Calculated properties

[DFT-PBEsol] Ga4As3Sb (space group Cm): volume of the unit cell = 385.7 Å³, number of atoms in the cell = 16
[PET-MAD-S 1.6 (machine-learned potential)] Ga1 Rh1 S1 (space group Pmn2_1): volume of the unit cell (6 atoms) = 97.49 Å³
[PBE+D3(BJ)] Cu1 O2 Sn1 (space group P4mm): volume of the unit cell (Z = 1) = 60.54 Å³
[DFT-HSE06] Mo1 Nb2 Ti1 (space group Fm-3m): volume of the unit cell (Z = 4) = 268.5 Å³
[optPBE-vdW] As1 B2 N1 (space group P-4m2): volume of the unit cell = 39.25 Å³, number of formula units Z = 1
[DFT-r2SCAN] B2 CoFe (space group Pm-3m): volume of the unit cell = 23.02 Å³, number of atoms in the cell = 2
[r²SCAN+D4] Mg1 O2 Zn1 (space group P4/mmm): volume of the unit cell = 37.78 Å³, number of formula units Z = 1
[EAM (force field)] Al1 Co1 Fe1 (space group I4mm): volume of the unit cell (Z = 2) = 75.42 Å³
[DFT-PBEsol] Ba1 O4 (space group C2/c): volume of the unit cell = 274.3 Å³, number of atoms in the cell = 20, volume per atom = 13.71 Å³
[r²SCAN+U] Ba1 F7 Ga1 Mn1 (space group C2/c): volume of the unit cell = 1067 Å³, number of atoms in the cell = 80
[DFT-r2SCAN] Ca1 Pd5 (space group P6/mmm): volume of the unit cell (Z = 1) = 107.3 Å³, volume per atom = 17.89 Å³
[DFT-r2SCAN] dilithium peroxide (Li2O2) (space group P-62m): volume of the unit cell (12 atoms) = 96.36 Å³
[DFT-HSE06] As1 Hg1 P1 (space group P4_12_12): volume of the unit cell (Z = 8) = 607.2 Å³, volume per atom = 25.30 Å³
[PET-OMAD-S (machine-learned potential)] In1 Pb1 (space group Pm-3m): volume of the unit cell = 56.15 Å³, number of formula units Z = 1, volume per atom = 28.08 Å³
[DFT-PBEsol] Bi2 Pd1 Pt2 (space group R-3m): volume of the unit cell (hexagonal axes) = 313.5 Å³, number of atoms in the cell = 15
[MACE-MPA-0 (machine-learned potential)] Ge2 Ni1 Pd3 Si2 (space group Pm): volume of the unit cell (Z = 1) = 119.1 Å³
[DFT-r2SCAN] GeSiS4 (space group I-4): volume of the unit cell (12 atoms) = 279.2 Å³
[DFT-r2SCAN] Rb3LaV2O8 (space group P-3m1): volume of the unit cell = 259.8 Å³, number of atoms in the cell = 14, volume per atom = 18.56 Å³
[DFT-PBEsol] In2 O5 Se1 Sr3 (space group P4/mmm): volume of the unit cell (11 atoms) = 188.9 Å³
[DFT-PBEsol] β-tin germanium (space group I4_1/amd): volume of the unit cell = 73.40 Å³, number of atoms in the cell = 4, volume per atom = 18.35 Å³
[DFT-r2SCAN] Mg3Zr2TaZn3Sn3 (space group P-1): volume of the unit cell (12 atoms) = 228.0 Å³
[DFT-r2SCAN] Ba1 Bi1 O6 Sr1 V1 (space group R3): volume of the unit cell (hexagonal axes, 30 atoms) = 446.2 Å³, volume per atom = 14.87 Å³
[rSCAN] ordered AlAs0.5P0.5 (space group P-4m2): volume of the unit cell = 86.56 Å³, number of atoms in the cell = 4
[r²SCAN+D3(BJ)] ordered HgSe0.5Te0.5 (space group R3m): volume of the unit cell (hexagonal axes, 12 atoms) = 385.3 Å³
[DFT-r2SCAN] Br6 Cl14 Cs10 Cu9 (space group Immm): volume of the unit cell = 2490 Å³, number of atoms in the cell = 78, volume per atom = 31.92 Å³
[MACE-MPA-0+D3(BJ) (machine-learned potential)] As3 Sc1 Se4 Te2 (space group Cm): volume of the unit cell = 512.0 Å³, number of formula units Z = 2
[r²SCAN+rVV10] Am2 S1 Se2 (space group Cmcm): volume of the unit cell = 512.4 Å³, number of atoms in the cell = 20
[PET-OMat-S (machine-learned potential)] sodium iron arsenide (NaFeAs) (space group P4/nmm): volume of the unit cell = 108.6 Å³, number of formula units Z = 2, volume per atom = 18.09 Å³
[DFT-r2SCAN] B4 Mg1 Os1 (space group Cmmm): volume of the unit cell = 227.5 Å³, number of atoms in the cell = 24
[DFT-r2SCAN] H1 I1 K2 Se1 (space group P2_1/m): volume of the unit cell = 332.8 Å³, number of formula units Z = 2, volume per atom = 33.28 Å³
[DFT-r2SCAN] In1 La3 Mg1 (space group Cmcm): volume of the unit cell (20 atoms) = 655.4 Å³, volume per atom = 32.77 Å³
[DFT-r2SCAN] Ga4 Ir2 Ru1 Sr1 (space group R-3m): volume of the unit cell (hexagonal axes) = 424.1 Å³, number of formula units Z = 3